DFT results

CrSCl (Pmmn, no. 59) was studied in r²SCAN+rVV10 shifted to the HSE06 gap, where its computed onset energy in excess of the band gap Eg equals 0.00 eV, its energy at which direct absorption first reaches 10 per micrometre equals 2.12 eV and its theoretical maximum power conversion efficiency of a 0.5 μm thick solar cell from direct absorption equals 25.1 %.
Within r²SCAN+rVV10 shifted to the HSE06 gap, Hg3HfO2F6 (R-3m) is found to have a computed onset energy in excess of the band gap Eg of 1.27 eV, an energy at which direct absorption first reaches 10 per micrometre of 4.89 eV, a 589 nm absorption coefficient due to k-conserving transitions of 0.00 per μm and a theoretical maximum power conversion efficiency of a 0.5 μm thick solar cell from direct absorption of 1.4 %.
Within r²SCAN+rVV10 shifted to the HSE06 gap, cesium lead thorium sulfide (Cs2PbThS4) (P2/m, no. 10) is found to have a computed onset energy in excess of the band gap Eg of 0.92 eV, an energy at which direct absorption first reaches 10 per micrometre of 3.65 eV, a 589 nm absorption coefficient due to k-conserving transitions of 0.00 per μm and a theoretical maximum power conversion efficiency of a 0.5 μm thick solar cell from direct absorption of 2.2 %.
TlVCl2F (P4/mmm, no. 123) was studied in r²SCAN+U shifted to the HSE06 gap, where its computed onset energy in excess of the band gap Eg equals 1.28 eV, its energy at which direct absorption first reaches 10 per micrometre equals 5.38 eV, its 589 nm absorption coefficient due to k-conserving transitions equals 0.00 per μm and its theoretical maximum power conversion efficiency of a 0.5 μm thick solar cell from direct absorption equals 0.8 %.
strontium calcium arsenide (SrCa8As6) (R-3, no. 148) was studied in r²SCAN+rVV10 shifted to the HSE06 gap, where its computed onset energy in excess of the band gap Eg equals 0.55 eV, its energy at which direct absorption first reaches 10 per micrometre equals 2.75 eV, its 589 nm absorption coefficient due to k-conserving transitions equals 0.00 per μm and its theoretical maximum power conversion efficiency of a 0.5 μm thick solar cell from direct absorption equals 9.6 %.
zinc aluminum boride (ZnAl2B28) (P1, no. 1) was studied in r²SCAN shifted to the HSE06 gap, where its computed onset energy in excess of the band gap Eg equals 0.40 eV, its energy at which direct absorption first reaches 10 per micrometre equals 2.86 eV, its 589 nm absorption coefficient due to k-conserving transitions equals 5.0 per μm and its theoretical maximum power conversion efficiency of a 0.5 μm thick solar cell from direct absorption equals 22.7 %.
Within r²SCAN+rVV10 shifted to the HSE06 gap, cesium aluminum telluride (CsAlTe3) (P21/c, no. 14) is found to have a computed onset energy in excess of the band gap Eg of 0.30 eV, an energy at which direct absorption first reaches 10 per micrometre of 2.61 eV, a 589 nm absorption coefficient due to k-conserving transitions of 0.00 per μm and a theoretical maximum power conversion efficiency of a 0.5 μm thick solar cell from direct absorption of 13.9 %.
Rb2VCl5F (I4mm, no. 107) was studied in r²SCAN+U+rVV10 shifted to the HSE06 gap, where its computed onset energy in excess of the band gap Eg equals 0.26 eV, its energy at which direct absorption first reaches 10 per micrometre equals 3.33 eV, its 589 nm absorption coefficient due to k-conserving transitions equals 0.00 per μm and its theoretical maximum power conversion efficiency of a 0.5 μm thick solar cell from direct absorption equals 4.4 %.
Within r²SCAN shifted to the HSE06 gap, Rb4RuO5 (C2) is found to have a computed onset energy in excess of the band gap Eg of 0.06 eV, an energy at which direct absorption first reaches 10 per micrometre of 3.53 eV, a 589 nm absorption coefficient due to k-conserving transitions of 0.00 per μm and a theoretical maximum power conversion efficiency of a 0.5 μm thick solar cell from direct absorption of 7.0 %.
Within r²SCAN shifted to the HSE06 gap, lithium phosphide (LiP2) (P21/c, no. 14) is found to have a computed onset energy in excess of the band gap Eg of 0.52 eV, an energy at which direct absorption first reaches 10 per micrometre of 2.96 eV, a 589 nm absorption coefficient due to k-conserving transitions of 0.00 per μm and a theoretical maximum power conversion efficiency of a 0.5 μm thick solar cell from direct absorption of 11.2 %.
Within r²SCAN+rVV10 shifted to the HSE06 gap, C16H10Se4 (P21/c, no. 14) is found to have a computed onset energy in excess of the band gap Eg of 0.15 eV, an energy at which direct absorption first reaches 10 per micrometre of 2.40 eV, a 589 nm absorption coefficient due to k-conserving transitions of 2.4 per μm and a theoretical maximum power conversion efficiency of a 0.5 μm thick solar cell from direct absorption of 20.9 %.
Within r²SCAN shifted to the HSE06 gap, copper scandium selenide (Cu3ScSe3) (R-3, no. 148) is found to have a computed onset energy in excess of the band gap Eg of 0.25 eV, an energy at which direct absorption first reaches 10 per micrometre of 2.21 eV, a 589 nm absorption coefficient due to k-conserving transitions of 8.0 per μm and a theoretical maximum power conversion efficiency of a 0.5 μm thick solar cell from direct absorption of 20.8 %.
lanthanum magnesium iridium oxide (La5MgIr3O16) (P-1, no. 2) was studied in r²SCAN shifted to the HSE06 gap, where its computed onset energy in excess of the band gap Eg equals 0.01 eV, its energy at which direct absorption first reaches 10 per micrometre equals 1.29 eV, its 589 nm absorption coefficient due to k-conserving transitions equals 14 per μm and its theoretical maximum power conversion efficiency of a 0.5 μm thick solar cell from direct absorption equals 32.0 %.
Sr2AlSbS5 (Cmc21) was studied in r²SCAN shifted to the HSE06 gap, where its computed onset energy in excess of the band gap Eg equals 0.19 eV, its energy at which direct absorption first reaches 10 per micrometre equals 3.16 eV, its 589 nm absorption coefficient due to k-conserving transitions equals 0.00 per μm and its theoretical maximum power conversion efficiency of a 0.5 μm thick solar cell from direct absorption equals 10.5 %.
Within r²SCAN shifted to the HSE06 gap, barium aluminum nitride (Ba3AlN3) (P21/c, no. 14) is found to have a computed onset energy in excess of the band gap Eg of 0.12 eV, an energy at which direct absorption first reaches 10 per micrometre of 2.79 eV, a 589 nm absorption coefficient due to k-conserving transitions of 0.00 per μm and a theoretical maximum power conversion efficiency of a 0.5 μm thick solar cell from direct absorption of 15.5 %.
CmHTe (P-6m2) was studied in r²SCAN shifted to the HSE06 gap, where its computed onset energy in excess of the band gap Eg equals 0.31 eV, its energy at which direct absorption first reaches 10 per micrometre equals 2.88 eV, its 589 nm absorption coefficient due to k-conserving transitions equals 0.00 per μm and its theoretical maximum power conversion efficiency of a 0.5 μm thick solar cell from direct absorption equals 10.4 %.
Within r²SCAN shifted to the HSE06 gap, mercury indium fluoride (HgInF6) (P-1, no. 2) is found to have a computed onset energy in excess of the band gap Eg of 0.11 eV, an energy at which direct absorption first reaches 10 per micrometre of 1.89 eV, a 589 nm absorption coefficient due to k-conserving transitions of 23 per μm and a theoretical maximum power conversion efficiency of a 0.5 μm thick solar cell from direct absorption of 23.9 %.
barium copper uranium sulfide (Ba2CuUS5) (Cmc21, no. 36) was studied in r²SCAN+rVV10 shifted to the HSE06 gap, where its computed onset energy in excess of the band gap Eg equals 0.09 eV, its energy at which direct absorption first reaches 10 per micrometre equals 2.45 eV, its 589 nm absorption coefficient due to k-conserving transitions equals 6.9 per μm and its theoretical maximum power conversion efficiency of a 0.5 μm thick solar cell from direct absorption equals 28.9 %.
copper gold fluoride (CuAuF6) (R-3, no. 148) was studied in r²SCAN shifted to the HSE06 gap, where its computed onset energy in excess of the band gap Eg equals 0.22 eV, its energy at which direct absorption first reaches 10 per micrometre equals 1.52 eV, its 589 nm absorption coefficient due to k-conserving transitions equals 57 per μm and its theoretical maximum power conversion efficiency of a 0.5 μm thick solar cell from direct absorption equals 26.3 %.
CuSbOS (P4/nmm, no. 129) was studied in r²SCAN shifted to the HSE06 gap, where its computed onset energy in excess of the band gap Eg equals 0.48 eV, its energy at which direct absorption first reaches 10 per micrometre equals 2.11 eV, its 589 nm absorption coefficient due to k-conserving transitions equals 9.7 per μm and its theoretical maximum power conversion efficiency of a 0.5 μm thick solar cell from direct absorption equals 18.7 %.
K2VBr4Cl2 (C2/m, no. 12) was studied in r²SCAN+U+rVV10 shifted to the HSE06 gap, where its computed onset energy in excess of the band gap Eg equals 0.33 eV, its energy at which direct absorption first reaches 10 per micrometre equals 2.30 eV, its 589 nm absorption coefficient due to k-conserving transitions equals 0.77 per μm and its theoretical maximum power conversion efficiency of a 0.5 μm thick solar cell from direct absorption equals 17.6 %.
SrMgSi2P4 (I-4) was studied in r²SCAN shifted to the HSE06 gap, where its computed onset energy in excess of the band gap Eg equals 0.31 eV, its energy at which direct absorption first reaches 10 per micrometre equals 2.56 eV, its 589 nm absorption coefficient due to k-conserving transitions equals 0.98 per μm and its theoretical maximum power conversion efficiency of a 0.5 μm thick solar cell from direct absorption equals 20.0 %.
Mn2SiSe4 (Pnma, no. 62) was studied in r²SCAN shifted to the HSE06 gap, where its computed onset energy in excess of the band gap Eg equals 0.64 eV, its energy at which direct absorption first reaches 10 per micrometre equals 3.09 eV, its 589 nm absorption coefficient due to k-conserving transitions equals 0.0051 per μm and its theoretical maximum power conversion efficiency of a 0.5 μm thick solar cell from direct absorption equals 8.9 %.
RaBiBS4 (C2/m, no. 12) was studied in r²SCAN shifted to the HSE06 gap + spin-orbit coupling, where its computed onset energy in excess of the band gap Eg equals 0.28 eV, its energy at which direct absorption first reaches 10 per micrometre equals 2.85 eV, its 589 nm absorption coefficient due to k-conserving transitions equals 0.00 per μm and its theoretical maximum power conversion efficiency of a 0.5 μm thick solar cell from direct absorption equals 7.7 %.